DFT results

When the praseodymium gold germanide PrAuGe (No. 186) is calculated with DFT (r2SCAN), the color coordinate L* is 76, the CIELAB a* (+ red, − green) is 3, the CIELAB b* is 10 and the C* is 11.

We ran DFT (r2SCAN) on intermetallic Co2PdPt3 (No. 123) and found that its color coordinate L* is 86, its CIELAB a* (+ red, − green) is 0.00, its CIELAB b* is 3 and its C* is 3.

When Fe3Co (Imma) is calculated with DFT (r2SCAN), the color coordinate L* is 78, the CIELAB a* (+ red, − green) is 1, the CIELAB b* is 2 and the C* is 2.

When Mn3Co8Si5 (Pm-3m) is calculated with DFT (r2SCAN), the color coordinate L* is 70.